Computed values

## rhombohedral BaAlBO₄ [R3]
r²SCAN results
density: 4.20 g/cm³
energy above competing phases: 25 meV/atom
cohesive energy: 6.40 eV/atom

## monoclinic Co₃Sn₂Si₆ [C2/m], without spin polarization
r²SCAN results
density: 5.70 g/cm³
cohesive energy: 4.70 eV/atom
states at Fermi level: 0.287 per eV per atom

## monoclinic LaBiO₃ [C2/m]
r2SCAN+U results
density: 7.17 g/cm³
energy above competing phases: 19 meV/atom

## trigonal AlGeAs [P3m1]
r²SCAN results
density: 4.20 g/cm³
energy above competing phases: 52 meV/atom
cohesive energy: 3.81 eV/atom

## trigonal Cs₂Cu₃Au₃S₄ [P3̄m1]
r2SCAN+rVV10 results
density: 6.03 g/cm³
energy above competing phases: 27 meV/atom
cohesive energy: 3.70 eV/atom

## amorphous 57In₂O₃–43Ga₂O₃ (mol%)
r2SCAN+rVV10 results
remark: a learned potential made the glass
density: 6.22 g/cm³

## orthorhombic Rh₂SbTe₆ [Pmn2₁]
r2SCAN+rVV10 results
density: 7.50 g/cm³
energy above competing phases: 51 meV/atom
cohesive energy: 3.59 eV/atom
states at Fermi level: 0.29 per eV per atom

## Ca8AuB5N10 [P4/mmm]
r²SCAN results
density: 3.27 g/cm³
energy above competing phases: 125 meV/atom
cohesive energy: 5.32 eV/atom